First-principles data

r2SCAN+rVV10 gives ZnSn2As3 (space group Cc, #9) a DOS(E_F) (with SOC) of 0.34 per eV per atom.

DFT (r2SCAN) predicts that AlNbO4 (space group P2/c, #13) has a bulk/shear modulus ratio of 2.31, a longitudinal elastic wave velocity (v_l) of 8.24 km/s, a v_t of 4.32 km/s, a mean sound velocity v_m of 4.83 km/s, a T_D of 667 K and a κ_ph,min of 2.0 W m⁻¹ K⁻¹.

DFT (r2SCAN) gives the point defect Sc_{In} (site 1 of 2) in ordered In0.25Ga0.125Al0.625N (space group Cm, #8) (1 in 4) a cell parameter a of 11.82 Å, a lattice constant b of 3.201 Å, a c-axis lattice parameter of 11.22 Å, a mean dopant–neighbour distance over the 4 closest atoms of 2.058 Å and an atomic volume change ΔΩ/Ω_0 of -0.514 %.

DD-RSH-CAM gives the point defect V_{Se} in LaCuOSe (space group P4/nmm, #129) (remark: further charges may be stable) a charge-state transition level (2+/0) referenced to the VBM of 0.93 eV, a charge-state transition level (2+/0) under the CBM of 2.36 eV, a charge-state transition level (0/−) referenced to the VBM of 2.70 eV, a charge-state transition level (0/−) under the CBM of 0.60 eV, a charge-state transition level (−/2−) referenced to the VBM of 2.81 eV and a charge-state transition level (−/2−) under the CBM of 0.49 eV.

DFT (r2SCAN) gives TaMnP (space group P21/m, #11) a magnetization M of 0.2 μB per atom.

DFT (r2SCAN) gives TlFeS2 (space group C2/m, #12) an average Bader volume of Tl of 30.4 Å³, an average Bader volume of Fe of 11.2 Å³ and an average Bader volume of S of 28.3 Å³.

DFT (r2SCAN) predicts that HfPtSi2 (space group Cmcm, #63) has a bulk modulus K of 174 GPa.

r2SCAN+rVV10 gives PtAu2In2Bi2 (space group C2/m, #12) an elastic stiffness C11 of 128 GPa, an elastic stiffness C12 of 75.3 GPa, an elastic stiffness C13 of 52.6 GPa, an elastic stiffness C22 of 116 GPa, an elastic stiffness C23 of 68.6 GPa and an elastic stiffness C33 of 164 GPa.

DFT (r2SCAN) gives ordered Sn0.25Si0.75 (space group P3m1, #156) (at 1 GPa) a volumetric change of -1.258 %.

DFT (r2SCAN) predicts that LiUO2(BO3) (space group P21/c, #14) (at 300 K) has a cubic force at classical thermal amplitudes (% of harmonic) of 15, a percentage of the inverse lifetime of heat-carrying phonons due to four-phonon collisions of 16 and a coherence contribution to lattice thermal conductivity in percent of 9.

r2SCAN+rVV10 with HSE06 band edges gives the point defect F_{Te} in ordered CdTe0.5Se0.25S0.25 (space group I-42m, #121) (in the growth that favours it most) a ΔH_f (E_F = E_VBM + E_g/2) of 0.84 eV.

DFT (r2SCAN) predicts that Zr2Ti2Co2In5 (space group P2/m, #10) has an elastic stiffness C46 of 2.9 GPa.

DFT (r2SCAN) predicts that NaCaVO4 (space group Cmcm) has a magnetization M of 0.0 μB per atom.

DFT (r2SCAN) predicts that Co2CrGe (space group P4/mmm) has a theoretical band gap E_g of 0.0 eV.

optPBE-vdW gives Co2Zn2Ge (space group P-3m1, #164) (-2.4% uniaxial strain along [11-20]) a density of states N(E) averaged over approximately E_F ± 0.2 eV of 0.678 states/eV per atom, an E(ε) − E(0) of 3.504 meV per atom and a tension-positive uniaxial stress of -3.164 GPa.

DFT (r2SCAN) predicts that EuPd2Sb2 (space group P4/nmm, #129) has an avg. Bader charge (Eu) of 1.42 e, an avg. Bader charge (Pd) of -0.67 e and an avg. Bader charge (Sb) of -0.04 e.

r2SCAN and r2SCAN+rVV10 predicts that Tl3AsS3 (space group R3m, #160) has a maximum Pockels coefficient r_max of 4.61 pm/V, a largest EO figure of merit n³r of 120 pm/V and a maximum electro-optic figure of merit n³r/ε (ε along the field) of 5.31 pm/V.

DFT (r2SCAN) predicts that Heusler Ru2HfSn (space group Fm-3m) (remark: may be too low, without LO-TO splitting) has a max. phonon frequency of 255 cm-1.

DFT (r2SCAN) predicts that Mg2CoRhSb2 (space group Ibam, #72) has an elastic stiffness C44 of 28.2 GPa, an elastic stiffness C55 of 57.3 GPa and an elastic stiffness C66 of 27.2 GPa.

DFT (PBEsol) gives Ta2Sn3S6Se4 (space group P3m1) (at 1.5 GPa) a density of states N(E) averaged over approximately E_F ± 0.4 eV of 0.270 states/eV per atom.

DFT (r2SCAN) gives the neutral point defect V_{Hf} in Pd2HfGa (space group P63/mmc, #194) (Hf-rich) an E_f of 3.5 eV.

DFT (PBEsol) predicts that CdHe2SnF6 (space group Fm-3m) (remark: doubtful) has a reciprocal of the direction-averaged inverse hole effective mass of 1.008 m₀.

r2SCAN+rVV10 and r2SCAN gives SrGeSe3 (space group C2/m) a dimensionless Fröhlich coupling strength for electrons of 1.01, a binding energy of the electron polaron of 21 meV, a polaron mass for electrons of 0.30 m₀, a Fröhlich electron-phonon coupling parameter for holes of 1.74, a polaron binding energy E_p (holes) of 36 meV and a polaronic hole mass of 1.0 m₀.

r2SCAN+rVV10 predicts that R3m Sb2TeSe2(0001) on F-43m GaAs(111)B has a work of separation of 0.337 J/m2 and a minimum atom–atom distance between film and substrate of 2.67 Å.

HSE06+SOC gives ordered ZnSn0.5Ge0.5As2 (space group I-4, #82) an intrinsic electron or hole concentration at 600 K of 2.2e+15 cm^-3 and an intrinsic electron or hole concentration at 900 K of 7.5e+16 cm^-3.

HSEsol gives LiFeBr2I2 (space group C2, #5) (+1.5% biaxial strain in the (001) plane) a reciprocal of the direction-averaged inverse hole effective mass of 3.411 m₀ and a largest local magnetic moment (spin contribution) of 3.953 Bohr magnetons.

DFT (r2SCAN) predicts that TiVRu (space group P3m1, #156) has an E_form of -0.5 eV/atom.

r2SCAN+rVV10 and r2SCAN predicts that BiInS3 (space group P21/m) has a dimensionless Fröhlich coupling strength for electrons of 1.01, a binding energy of the electron polaron of 30 meV, a polaron mass for electrons of 0.37 m₀, a Fröhlich electron-phonon coupling parameter for holes of 1.61, a polaron binding energy E_p (holes) of 49 meV and a polaronic hole mass of 1.1 m₀.

r2SCANh predicts that the point defect N_{O} (3-fold site) in Rb2H2SeO2Cl4 (space group Cmc21, #36) (1 in 8) (remark: doubtful: the cell's symmetry or starting geometry may have kept it from a lower structure) has a theoretical maximum gap around the Fermi energy of 3.069 eV, a theoretical HOMO-LUMO gap of 0.579 eV and a largest local magnetic moment (spin contribution) of 0.198 Bohr magnetons.

DFT (r2SCAN) gives Ag4Au4In (space group I4/mmm, #139) an E_form of -0.1 eV/atom.

DFT (r2SCAN) predicts that Ti3C2 (space group Fddd, #70) has a G of 133 GPa, a Young modulus of 322 GPa, a lateral contraction ratio ν of 0.21, a D_calc of 4.59 g/cm³, a bulk modulus of elasticity of 183 GPa and an A^U of 0.04.

DFT (r2SCAN) gives ErCuS2 (space group Pnma, #62) a hole effective mass along b of 0.72 m₀, a hole eff. mass (c direction) of 1.4 m₀ and an effective hole mass parallel to a of 2.1 m₀.